Simulation summary

In2AlN2As in Pm by GGA-PBEsol => unit cell volume (Z = 2) 203.1 Å³
RuCoPdNi in Pmmm by GGA-PBE => unit cell volume (4 atoms) 51.91 Å³
CePtPO in P4/nmm by r²SCAN => unit cell volume 130.9 Å³, number of atoms in the cell 8
FePd4Zn intermetallic in P4/mmm by PET-OMat-S (machine-learned potential) (remark: not the ground state) => unit cell volume (6 atoms) 87.48 Å³
InGa3N3As in P3m1 by GGA-PBEsol => unit cell volume 119.2 Å³, number of atoms in the cell 8
lithium magnesium mercury arsenide (LiMgHgAs) in F-43m by r²SCAN => unit cell volume 305.4 Å³, number of formula units Z 4
TaNb5P6 in Imm2 by PET-OMAD-S (machine-learned potential) => unit cell volume (Z = 2) 373.3 Å³, volume per atom 15.55 Å³
Rb4RuO4 in C2/m by HSE06 => unit cell volume 390.4 Å³, number of formula units Z 2
ordered Nb0.5Ta0.5W2 in Cmmm by r²SCAN => unit cell volume 198.0 Å³, number of atoms in the cell 12
IrRu8 in C2/m by GFN1-xTB (tight binding) => unit cell volume 254.4 Å³, number of atoms in the cell 18, volume per atom 14.13 Å³
Mn3Pt2Te6I2 in P-3m1 by r2SCAN+rVV10 => unit cell volume (Z = 1) 376.9 Å³
InSn2Ge2Te in P-3m1 by r2SCAN+rVV10 => unit cell volume (Z = 2) 370.4 Å³, volume per atom 30.87 Å³
Ta5Mo3 intermetallic in Pmm2 by optB86b-vdW => unit cell volume 135.3 Å³, number of atoms in the cell 8, volume per atom 16.91 Å³
hafnium titanium nitride (HfTiN2) in Pmma by PET-OMAD-S (machine-learned potential) => unit cell volume 83.28 Å³, number of formula units Z 2, volume per atom 10.41 Å³
LuHBrI in P-3m1 by optB88-vdW => unit cell volume (Z = 2) 184.3 Å³
Mg4HfAg5 intermetallic in P4/mmm by GGA-PBEsol => unit cell volume 178.7 Å³, number of atoms in the cell 10, volume per atom 17.87 Å³
Co2Ni5Pd intermetallic in Pm by MACE-MPA-0 (machine-learned potential) => unit cell volume 92.80 Å³, number of atoms in the cell 8
In3Ga2BN6 in P3m1 by GGA-PBEsol => unit cell volume 150.1 Å³, number of atoms in the cell 12
LaCu2Au in P4/mmm by r²SCAN => unit cell volume 81.05 Å³, number of formula units Z 1
WSe3 (tungsten triselenide) in P4/nmm by r²SCAN => unit cell volume (Z = 2) 279.3 Å³
Ru2CoNi2 intermetallic in C2/m by GGA-PBEsol => unit cell volume (10 atoms) 118.6 Å³
Nb2Ru2CN2 in Imm2 by PET-MAD-S 1.6 (machine-learned potential) => unit cell volume (14 atoms) 158.1 Å³
ordered CdS0.5Se0.5 in P-4m2 by Stillinger-Weber (force field) => unit cell volume 104.9 Å³, number of atoms in the cell 4, volume per atom 26.23 Å³
lithium magnesium titanium oxide (Li2MgTi3O8) in R3m by r²SCAN => unit cell volume (hexagonal axes) 437.2 Å³, number of atoms in the cell 42
Cs3As2Br3F6 in P321 by r2SCAN+rVV10 => unit cell volume 455.7 Å³, number of atoms in the cell 14, volume per atom 32.55 Å³
ordered Mg0.5Cd0.5HfO3 in Amm2 by LDA => unit cell volume (20 atoms) 224.4 Å³, volume per atom 11.22 Å³
aluminum germanide (Al5Ge) in Cmmm by OFR2 => unit cell volume (Z = 2) 194.5 Å³
anatase hafnium oxide in I41/amd by GGA-PBEsol (remark: doubtful) => unit cell volume (Z = 4) 165.1 Å³
sodium vanadium hydride (Na3VH6) in R-3 by GGA-PBEsol => unit cell volume (hexagonal axes, Z = 3) 347.7 Å³
Cs2ScBr5 in P4/mmm by r²SCAN => unit cell volume 327.2 Å³, number of formula units Z 1
body-centered tetragonal indium by PET-OMAD-S (machine-learned potential) (remark: doubtful: it relaxed to a cell whose proportions differ from the given one's by over 8%) => unit cell volume (2 atoms) 51.19 Å³
AgInSiSe4 in I-4 by r2SCAN+rVV10 => unit cell volume (Z = 2) 354.9 Å³